First-principles data

BaAuSn3 (I4mm) was studied in r2SCAN, where its phonon free energy at 50 K equals 15 meV per atom, its phonon free energy at 100 K equals 7 meV per atom, its phonon free energy at 200 K equals -26 meV per atom, its phonon free energy at 298 K equals -70 meV per atom, its phonon free energy at 600 K equals -251 meV per atom and its phonon free energy at 1000 K equals -551 meV per atom. YScIrO6 (P-31c) was studied in r2SCAN, where its phonon free energy at 50 K equals 67 meV per atom, its phonon free energy at 100 K equals 66 meV per atom, its phonon free energy at 200 K equals 57 meV per atom, its phonon free energy at 298 K equals 41 meV per atom, its phonon free energy at 600 K equals -44 meV per atom and its phonon free energy at 1000 K equals -212 meV per atom. Within r2SCAN+U, CaMnO3 (R-3) is found to have a phonon free energy at 50 K of 70 meV per atom, a phonon free energy at 100 K of 69 meV per atom, a phonon free energy at 200 K of 63 meV per atom, a phonon free energy at 298 K of 49 meV per atom, a phonon free energy at 600 K of -29 meV per atom and a phonon free energy at 1000 K of -187 meV per atom. CdAlAsSe (R3m) was studied in r2SCAN+rVV10, where its phonon free energy at 50 K equals 33 meV per atom, its phonon free energy at 100 K equals 28 meV per atom, its phonon free energy at 200 K equals 7 meV per atom, its phonon free energy at 298 K equals -24 meV per atom, its phonon free energy at 600 K equals -161 meV per atom and its phonon free energy at 1000 K equals -402 meV per atom. Within r2SCAN+U, Mg6CoO8 (Fm-3m) is found to have a phonon free energy at 50 K of 77 meV per atom, a phonon free energy at 100 K of 76 meV per atom, a phonon free energy at 200 K of 72 meV per atom, a phonon free energy at 298 K of 62 meV per atom, a phonon free energy at 600 K of -5 meV per atom and a phonon free energy at 1000 K of -147 meV per atom. WTeSe (C2/m) was studied in r2SCAN+rVV10, where its phonon free energy at 50 K equals 29 meV per atom, its phonon free energy at 100 K equals 24 meV per atom, its phonon free energy at 200 K equals 4 meV per atom, its phonon free energy at 298 K equals -27 meV per atom, its phonon free energy at 600 K equals -167 meV per atom and its phonon free energy at 1000 K equals -411 meV per atom. SrCa2P2 (P-3m1) was studied in r2SCAN+rVV10, where its phonon free energy at 50 K equals 33 meV per atom, its phonon free energy at 100 K equals 30 meV per atom, its phonon free energy at 200 K equals 12 meV per atom, its phonon free energy at 298 K equals -16 meV per atom, its phonon free energy at 600 K equals -145 meV per atom and its phonon free energy at 1000 K equals -376 meV per atom. Within r2SCAN+rVV10, SbP5 (Cm) is found to have a phonon free energy at 50 K of 46 meV per atom, a phonon free energy at 100 K of 42 meV per atom, a phonon free energy at 200 K of 27 meV per atom, a phonon free energy at 600 K of -112 meV per atom and a phonon free energy at 1000 K of -323 meV per atom. Sn3Se2S2 (C2/m) was studied in r2SCAN+rVV10, where its phonon free energy at 50 K equals 27 meV per atom, its phonon free energy at 100 K equals 21 meV per atom, its phonon free energy at 200 K equals -3 meV per atom, its phonon free energy at 298 K equals -38 meV per atom, its phonon free energy at 600 K equals -187 meV per atom and its phonon free energy at 1000 K equals -445 meV per atom. Within r2SCAN, Ag3Bi3SnS8 (R-3m) is found to have a phonon free energy at 50 K of 25 meV per atom, a phonon free energy at 100 K of 18 meV per atom, a phonon free energy at 200 K of -7 meV per atom, a phonon free energy at 298 K of -44 meV per atom, a phonon free energy at 600 K of -199 meV per atom and a phonon free energy at 1000 K of -465 meV per atom. Within r2SCAN, NaCuC2 (P4/mmm) is found to have a phonon free energy at 50 K of 74 meV per atom, a phonon free energy at 100 K of 70 meV per atom, a phonon free energy at 200 K of 56 meV per atom, a phonon free energy at 298 K of 32 meV per atom, a phonon free energy at 600 K of -75 meV per atom and a phonon free energy at 1000 K of -271 meV per atom. Dy(OH)2Cl (P21/m) was studied in r2SCAN+rVV10, where its phonon free energy at 50 K equals 138 meV per atom, its phonon free energy at 100 K equals 136 meV per atom, its phonon free energy at 200 K equals 127 meV per atom, its phonon free energy at 298 K equals 112 meV per atom, its phonon free energy at 600 K equals 33 meV per atom and its phonon free energy at 1000 K equals -120 meV per atom.